Calculated properties

Formula	Space group	Method	Result
P4Sc5Se	I4/m	r²SCAN	imaginary part of the interband dielectric function at 3 eV 11; imaginary part of the interband dielectric function at 5 eV 9.5
InLa2Y2	R-3m	r²SCAN	imaginary part of the interband dielectric function at 0.5 eV 61; imaginary part of the interband dielectric function at 0.75 eV 40; imaginary part of the interband dielectric function at 1 eV 26; imaginary part of the interband dielectric function at 1.25 eV 30; imaginary part of the interband dielectric function at 1.5 eV 29; imaginary part of the interband dielectric function at 2 eV 27
LaNi3Zn2	P6/mmm	r²SCAN	imaginary part of the interband dielectric function at 0.5 eV 68; imaginary part of the interband dielectric function at 0.75 eV 55; imaginary part of the interband dielectric function at 1 eV 40; imaginary part of the interband dielectric function at 1.25 eV 31; imaginary part of the interband dielectric function at 1.5 eV 28; imaginary part of the interband dielectric function at 2 eV 14
AlMo14W	P4/mmm	r²SCAN	imaginary part of the interband dielectric function at 3 eV 27; imaginary part of the interband dielectric function at 5 eV 19
AuGa4In	C2/m	r²SCAN	imaginary part of the interband dielectric function at 0.5 eV 191; imaginary part of the interband dielectric function at 0.75 eV 116; imaginary part of the interband dielectric function at 1 eV 85; imaginary part of the interband dielectric function at 1.25 eV 60; imaginary part of the interband dielectric function at 1.5 eV 45; imaginary part of the interband dielectric function at 2 eV 24
PtRh4SnZn2	P4/mmm	r²SCAN	imaginary part of the interband dielectric function at 0.5 eV 62; imaginary part of the interband dielectric function at 0.75 eV 53; imaginary part of the interband dielectric function at 1 eV 52; imaginary part of the interband dielectric function at 1.25 eV 37; imaginary part of the interband dielectric function at 1.5 eV 35; imaginary part of the interband dielectric function at 2 eV 27
CoIr	C2/m	r²SCAN	imaginary part of the interband dielectric function at 0.5 eV 56; imaginary part of the interband dielectric function at 0.75 eV 44; imaginary part of the interband dielectric function at 1 eV 41; imaginary part of the interband dielectric function at 1.25 eV 49; imaginary part of the interband dielectric function at 1.5 eV 50; imaginary part of the interband dielectric function at 2 eV 37
AuFe4Pt5	P4/mmm	r²SCAN	imaginary part of the interband dielectric function at 0.5 eV 44; imaginary part of the interband dielectric function at 0.75 eV 29; imaginary part of the interband dielectric function at 1 eV 20; imaginary part of the interband dielectric function at 1.25 eV 21; imaginary part of the interband dielectric function at 1.5 eV 25; imaginary part of the interband dielectric function at 2 eV 26
Cu3Pd2Pt	Cmmm	r²SCAN	imaginary part of the interband dielectric function at 3 eV 11; imaginary part of the interband dielectric function at 5 eV 5.6
Pd4Y2Zn5	Fmmm	r²SCAN	imaginary part of the interband dielectric function at 3 eV 10; imaginary part of the interband dielectric function at 5 eV 6.0
PRh4Sn3	Pm	r²SCAN	imaginary part of the interband dielectric function at 0.5 eV 25; imaginary part of the interband dielectric function at 0.75 eV 16; imaginary part of the interband dielectric function at 1 eV 21; imaginary part of the interband dielectric function at 1.25 eV 24; imaginary part of the interband dielectric function at 1.5 eV 19; imaginary part of the interband dielectric function at 2 eV 20
Ag3Au2Ca2	C2/m	r²SCAN	imaginary part of the interband dielectric function at 3 eV 4.6; imaginary part of the interband dielectric function at 5 eV 4.6
Y4ZnN2S	P-6m2	r²SCAN	imaginary part of the interband dielectric function at 3 eV 4.5; imaginary part of the interband dielectric function at 5 eV 5.4
Y3MgIn3Te8	R-3m	r²SCAN+rVV10	imaginary part of the interband dielectric function at 0.5 eV 4.1; imaginary part of the interband dielectric function at 0.75 eV 2.8; imaginary part of the interband dielectric function at 1 eV 4.5; imaginary part of the interband dielectric function at 1.25 eV 5.4; imaginary part of the interband dielectric function at 1.5 eV 3.9; imaginary part of the interband dielectric function at 2 eV 4.7
Ag2Pd6S	Fm-3m	r²SCAN	imaginary part of the interband dielectric function at 0.5 eV 77; imaginary part of the interband dielectric function at 0.75 eV 86; imaginary part of the interband dielectric function at 1 eV 33; imaginary part of the interband dielectric function at 1.25 eV 23; imaginary part of the interband dielectric function at 1.5 eV 17; imaginary part of the interband dielectric function at 2 eV 12
InLa2Ni4Sn3	P-4m2	r²SCAN	imaginary part of the interband dielectric function at 3 eV 8.9; imaginary part of the interband dielectric function at 5 eV 7.6
ordered Hf0.5Ti0.5Rh	P4/mmm	r²SCAN	imaginary part of the interband dielectric function at 3 eV 16; imaginary part of the interband dielectric function at 5 eV 14
LaNiRh2	R-3m	r²SCAN	imaginary part of the interband dielectric function at 0.5 eV 79; imaginary part of the interband dielectric function at 0.75 eV 68; imaginary part of the interband dielectric function at 1 eV 55; imaginary part of the interband dielectric function at 1.25 eV 56; imaginary part of the interband dielectric function at 1.5 eV 42; imaginary part of the interband dielectric function at 2 eV 25
Ga2Ni4ScTi	P-6m2	r²SCAN	imaginary part of the interband dielectric function at 0.5 eV 53; imaginary part of the interband dielectric function at 0.75 eV 27; imaginary part of the interband dielectric function at 1 eV 25; imaginary part of the interband dielectric function at 1.25 eV 22; imaginary part of the interband dielectric function at 1.5 eV 22; imaginary part of the interband dielectric function at 2 eV 20
AgAlMgY	F-43m	r²SCAN	imaginary part of the interband dielectric function at 0.5 eV 8.3; imaginary part of the interband dielectric function at 0.75 eV 11; imaginary part of the interband dielectric function at 1 eV 22; imaginary part of the interband dielectric function at 1.25 eV 29; imaginary part of the interband dielectric function at 1.5 eV 21; imaginary part of the interband dielectric function at 2 eV 13
Au8CuSn2	Immm	r²SCAN	imaginary part of the interband dielectric function at 3 eV 8.0; imaginary part of the interband dielectric function at 5 eV 5.1
Ti3VN4	Pm-3m	r²SCAN	imaginary part of the interband dielectric function at 0.5 eV 65; imaginary part of the interband dielectric function at 0.75 eV 44; imaginary part of the interband dielectric function at 1 eV 72; imaginary part of the interband dielectric function at 1.25 eV 30; imaginary part of the interband dielectric function at 1.5 eV 19; imaginary part of the interband dielectric function at 2 eV 12
ordered Sr0.5Ca2.5Cd2	P4/mmm	r²SCAN	imaginary part of the interband dielectric function at 0.5 eV 52; imaginary part of the interband dielectric function at 0.75 eV 17; imaginary part of the interband dielectric function at 1 eV 8.9; imaginary part of the interband dielectric function at 1.25 eV 7.5; imaginary part of the interband dielectric function at 1.5 eV 8.6; imaginary part of the interband dielectric function at 2 eV 6.2
Mg5NiPt4	P4/mmm	r²SCAN	imaginary part of the interband dielectric function at 0.5 eV 30; imaginary part of the interband dielectric function at 0.75 eV 24; imaginary part of the interband dielectric function at 1 eV 28; imaginary part of the interband dielectric function at 1.25 eV 27; imaginary part of the interband dielectric function at 1.5 eV 22; imaginary part of the interband dielectric function at 2 eV 14
Ga3Mg4	P63/m	r²SCAN	imaginary part of the interband dielectric function at 3 eV 6.2; imaginary part of the interband dielectric function at 5 eV 1.4
PPdY	P63/mmc	r²SCAN	imaginary part of the interband dielectric function at 0.5 eV 8.8; imaginary part of the interband dielectric function at 0.75 eV 2.6; imaginary part of the interband dielectric function at 1 eV 5.3; imaginary part of the interband dielectric function at 1.25 eV 11; imaginary part of the interband dielectric function at 1.5 eV 18; imaginary part of the interband dielectric function at 2 eV 19
Bi2MgSn	I-42d	r²SCAN+rVV10	imaginary part of the interband dielectric function at 0.5 eV 3.8; imaginary part of the interband dielectric function at 0.75 eV 4.3; imaginary part of the interband dielectric function at 1 eV 7.0; imaginary part of the interband dielectric function at 1.25 eV 19; imaginary part of the interband dielectric function at 1.5 eV 17; imaginary part of the interband dielectric function at 2 eV 8.9
AgMgPdZr	F-43m	r²SCAN	imaginary part of the interband dielectric function at 3 eV 10; imaginary part of the interband dielectric function at 5 eV 8.7
Ga5Mg	C2/m	r²SCAN	imaginary part of the interband dielectric function at 3 eV 7.8; imaginary part of the interband dielectric function at 5 eV 1.7
AlGeV6	Pm-3	r²SCAN	imaginary part of the interband dielectric function at 3 eV 20; imaginary part of the interband dielectric function at 5 eV 9.9
CuP4	P21/c	r²SCAN	imaginary part of the interband dielectric function at 3 eV 13; imaginary part of the interband dielectric function at 5 eV 14
Ag6Ba2GaZn	R-3m	r²SCAN	imaginary part of the interband dielectric function at 0.5 eV 75; imaginary part of the interband dielectric function at 0.75 eV 51; imaginary part of the interband dielectric function at 1 eV 28; imaginary part of the interband dielectric function at 1.25 eV 22; imaginary part of the interband dielectric function at 1.5 eV 18; imaginary part of the interband dielectric function at 2 eV 14